{"compound": "TiAl in contact with In₂AsP(110)", "method": "r2SCAN with HSE06 band edges", "remark": "this method failed a lab check: a barrier's change between two contacts on one III–V crystal; this method failed a lab check: a barrier's change between two nitrides or other such compounds on Si or Ge", "Schottky barrier height for electrons [eV]": -0.157, "Schottky barrier height for holes [eV]": 0.908}
{"compound": "Ti₅Ge₃ in contact with AlN(0001)", "method": "r2SCAN with HSE06 band edges", "remark": "this method failed its lab check", "Schottky barrier height for electrons [eV]": 2.09, "Schottky barrier height for holes [eV]": 3.52}
{"compound": "film of Pd(001) on molybdite-structured MoO₃(100)", "method": "r2SCAN+rVV10 with HSE06 band edges", "Schottky barrier height for electrons [eV]": 0.39}
{"compound": "NbB₂ in contact with AlN(0001̄)", "method": "r2SCAN with HSE06 band edges", "remark": "this method failed its lab check", "Schottky barrier height for electrons [eV]": 2.82, "Schottky barrier height for holes [eV]": 2.79}
{"compound": "cubic Mo(110) contact to orthorhombic AlTaO₄(010)", "method": "r2SCAN+rVV10 with HSE06 band edges", "remark": "this method failed a lab check: a barrier's change between two metals on one substrate", "Schottky barrier height for electrons [eV]": 0.501, "Schottky barrier height for holes [eV]": 4.48}
{"compound": "tetragonal Y₂BiO₂(001) contact to monoclinic SrNb₂O₆(010)", "method": "r2SCAN+rVV10 with HSE06 band edges", "remark": "this method failed a lab check: a barrier's change between two metals on one substrate", "Schottky barrier height for electrons [eV]": 0.19, "Schottky barrier height for holes [eV]": 4.32}
{"compound": "TaN(101̄1) [P6̄m2] contact to orthorhombic SnS(100)", "method": "r2SCAN+rVV10 with HSE06 band edges", "remark": "this method failed a lab check: a barrier's change between two metals on one substrate", "Schottky barrier height for electrons [eV]": -0.10, "Schottky barrier height for holes [eV]": 1.33}
{"compound": "NbZn₃ in contact with Ga₂AsP(110)", "method": "r2SCAN with HSE06 band edges", "remark": "this method failed its lab check", "Schottky barrier height for electrons [eV]": 0.95, "Schottky barrier height for holes [eV]": 0.86}
{"compound": "monolayer HfS2 on Ag(111)", "method": "r2SCAN+rVV10 with HSE06 band edges", "remark": "this method failed a lab check: a barrier's change between two contacts, against spectra", "Schottky barrier height for electrons [eV]": 0.242, "Schottky barrier height for holes [eV]": 1.811}
{"compound": "hexagonal TiB₂(101̄2) contact to orthorhombic PtO₂(110)", "method": "r2SCAN+rVV10 with HSE06 band edges", "remark": "this method failed a lab check: a barrier's change between two metals on one substrate", "Schottky barrier height for electrons [eV]": 1.16, "Schottky barrier height for holes [eV]": 0.951}
{"compound": "P6/mmm NdGa2(10-12) on P-3m1 BaMg2P2(10-11)", "method": "r2SCAN+rVV10 with HSE06 band edges", "remark": "this method failed a lab check: a barrier's change between two metals on one substrate; 4f levels left out", "Schottky barrier height for electrons [eV]": 0.300, "Schottky barrier height for holes [eV]": 1.46}
{"compound": "Y₅Si₃ in contact with Si(001), with Er segregated at the interface", "method": "r2SCAN with HSE06 band edges", "remark": "this method failed its lab check; 4f levels left out", "Schottky barrier height for electrons [eV]": 0.17, "Schottky barrier height for holes [eV]": 0.95}
{"compound": "hexagonal Y₅Si₃(101̄0) contact to cubic MgO(100)", "method": "r2SCAN+rVV10 with HSE06 band edges", "remark": "this method failed a lab check: a barrier's change between two metals on one substrate", "Schottky barrier height for electrons [eV]": 2.41, "Schottky barrier height for holes [eV]": 4.29}
{"compound": "VN in contact with InGaAs₂(110)", "method": "r2SCAN with HSE06 band edges", "remark": "this method failed a lab check: a barrier's change between two contacts on one III–V crystal; this method failed a lab check: a barrier's change between two nitrides or other such compounds on Si or Ge", "Schottky barrier height for electrons [eV]": -0.0216, "Schottky barrier height for holes [eV]": 0.541}
{"compound": "HfB₂ in contact with ZnTe(110)", "method": "r2SCAN with HSE06 band edges", "remark": "this method failed a lab check: a barrier's change between two contacts on one III–V crystal; this method failed a lab check: a barrier's change between two nitrides or other such compounds on Si or Ge", "Schottky barrier height for electrons [eV]": 0.659, "Schottky barrier height for holes [eV]": 1.30}
{"compound": "Be₀.₇Hf₀.₃O₁.₃ on an InGaAs₂ substrate", "method": "r2SCAN with hybrid band edges", "remark": "a learned potential made the glass; this method failed its lab check", "conduction-band offset (Be₀.₇Hf₀.₃O₁.₃ minus InGaAs₂) [eV]": 3.339, "valence-band offset (InGaAs₂ minus Be₀.₇Hf₀.₃O₁.₃) [eV]": 3.252}
{"compound": "MoSi2 on Si(111), with segregated Ti", "method": "r2SCAN with HSE06 band edges", "remark": "this method failed its lab check", "Schottky barrier height for electrons [eV]": 0.66, "Schottky barrier height for holes [eV]": 0.46}
{"compound": "film of Sn(100) on Ga₂O₃(112̄0) (corundum type)", "method": "r2SCAN+rVV10 with HSE06 band edges", "Schottky barrier height for electrons [eV]": 0.53}
{"compound": "Fm-3m LaH2(110) on Fd-3m MgAl2O4(110)", "method": "r2SCAN+rVV10 with HSE06 band edges", "remark": "this method failed a lab check: a barrier's change between two metals on one substrate", "Schottky barrier height for electrons [eV]": 2.00, "Schottky barrier height for holes [eV]": 5.27}
{"compound": "hexagonal Co(0001) contact to cubic BAs(111)B", "method": "r2SCAN+rVV10 with HSE06 band edges", "remark": "this method failed a lab check: a barrier's change between two metals on one substrate", "Schottky barrier height for electrons [eV]": 1.09, "Schottky barrier height for holes [eV]": 0.666}
{"compound": "C2/c Ta6S(10-1) on P42/nmc HfO2(001)", "method": "r2SCAN+rVV10 with HSE06 band edges", "remark": "this method failed a lab check: a barrier's change between two metals on one substrate", "Schottky barrier height for electrons [eV]": 1.50, "Schottky barrier height for holes [eV]": 4.80}
{"compound": "film of Al(111) on Ti-terminated tetragonal perovskite-structured PbTiO₃(100)", "method": "r2SCAN+rVV10 with HSE06 band edges", "Schottky barrier height for electrons [eV]": 0.36}
{"compound": "P-3m1 Co2AlSi2(11-20) on Ia-3 La2O3(110)", "method": "r2SCAN+rVV10 with HSE06 band edges", "remark": "this method failed a lab check: a barrier's change between two metals on one substrate", "Schottky barrier height for electrons [eV]": 1.97, "Schottky barrier height for holes [eV]": 2.94}
{"compound": "monolayer SnSe2 on Co(10-10)", "method": "r2SCAN+rVV10 with HSE06 band edges", "remark": "the sheet didn't stay whole; this method failed a lab check: a barrier's change between two contacts, against spectra", "Schottky barrier height for electrons [eV]": 0.427, "Schottky barrier height for holes [eV]": 1.01}